[r²SCAN] Mg₂Ag₃In (No. 164): G = 29 GPa, E = 78 GPa